{"formula": "Mg₂TiN₂", "sg": "P3̄m1, #164", "case": "spin-orbit: if heavy", "xc": "isotropic Eliashberg theory in r²SCAN", "r2SCAN superconducting transition temperature from isotropic Eliashberg theory including any spin-orbit correction [K]": 0.3}
{"formula": "ω-Zr", "sg": "P6/mmm, #191", "xc": "isotropic Eliashberg theory in r²SCAN", "r2SCAN superconducting transition temperature from isotropic Eliashberg theory including any spin-orbit correction [K]": 2.0}
{"formula": "Ca₃RhGa₃", "sg": "C2/m, #12", "xc": "isotropic Eliashberg theory in r²SCAN", "r2SCAN superconducting transition temperature from isotropic Eliashberg theory including any spin-orbit correction [K]": 0.6}